First-principles data

K₃Nb₂AsSe₁₁ [Cc] by r2SCANh -> calculated energy band gap 2.02 eV
Ca₁₁InSb₉ [Iba2] by r2SCAN+rVV10 -> b-axis hole mass mh,b 0.40 m_e, hole mass parallel to the c-axis 0.50 m_e, hole effective mass along [100] 0.54 m_e
vertical GeSe/SnSb₂Te₄ heterostructure of monolayers by r2SCAN+rVV10 with HSE06 band edges (remark: this method failed a lab check: barrier for holes) -> VBO (SnSb₂Te₄ − GeSe) 0.010 eV
MnIr₄CuGe₂ [P4/mmm] by PBEsol (remark: not the ground state) -> ΔHf -0.13 eV/atom
CuO [P4₂/mmc], 600 K by r2SCAN -> phonon thermal conductivity (κph) 21 W/m·K, κ_lat without phonon-isotope scattering 22 W/m·K, lattice contribution to the thermal conductivity with 100 nm grains 16 W/m·K, lattice heat diffusivity 5.9 mm²/s, volumetric heat capacity at constant volume 3.61 MJ/(m³ K), anharmonic phonon linewidth as a percentage of phonon frequency (weighted by heat capacity) 2.1
ZrNF [P2₁/c] by r2SCAN -> density ρ 5.43 g/cm^3, energy relative to competing phases -100 meV atom⁻¹, atomisation energy per atom 6.61 eV/atom
Sr₂GeO₄ [P2₁/c], negative charge carriers (e⁻) by HSE06 + SOC -> S (300 K, doping 1e+18 cm⁻³) -374 μV/K, S (300 K, doping 1e+19 cm⁻³) -186 μV/K, S (300 K, doping 1e+20 cm⁻³) -55 μV/K
Ba₂SnIr₃O₁₂ [C2] by r2SCAN -> calculated min. direct gap 0.26 eV, calculated band gap with SOC 0.10 eV
Sc6Ga2CO [Fm-3m] by r2SCAN -> calculated energy band gap 0.00 eV
BiPt₂Se₃ [P-3m1] by r2SCAN+rVV10 -> spectral reflectance R(λ) at 450 nm 49 %, spectral reflectance R(λ) at 550 nm 54 %, spectral reflectance R(λ) at 633 nm 52 %, spectral reflectance R(λ) at 650 nm 52 %
Bi₂O₃ [Cmce] by HSE06 -> total magnetic moment per atom 0.00 Bohr magnetons per atom
Y₂Se₃ [Fddd], O_Se, crystallographic site 16e at (0.37, 0.12, 0.12), synthesis conditions most favoring the defect by r2SCAN+rVV10 with HSE06 band edges -> E_f(q = 0, EF = E_VBM) 1.25 eV
amorphous Si–Al–La–Sr–O (18.6 at.% Si, 7.8 at.% Al, 6.3 at.% La, 4.5 at.% Sr and 62.8 at.% O) by r2SCAN+rVV10 (remark: a learned potential made the glass) -> density ρ 3.63 g/cm^3
Ga₂SiS [I-42d] by r2SCAN (remark: signs depend on the cell's orientation) -> 63 component of the linear electro-optic tensor r 3.23 pm/V, 41 component of the linear electro-optic tensor r 2.65 pm/V
Zr₄FeAu [P4/mcc] by r2SCAN -> bulk modulus B0 110 GPa
PtCuGa₂ [P-1] by r2SCAN -> real part of the dielectric function at 633 nm -8.0, dielectric loss factor ε″ at 633 nm wavelength 18